formula; symmetry; functional; net magnetization [Bohr magnetons per atom]
MgC2; P6/mmm, no. 191; r2SCAN; 0.0